DFT results

compound	symmetry	functional	result
PdZn3	I4/mmm	r²SCAN+SOC	unit cell volume 110.9 Å³; number of atoms in the cell 8
monoclinic Ti4CN	P21/c	r²SCAN	unit cell volume (Z = 2) 152.3 Å³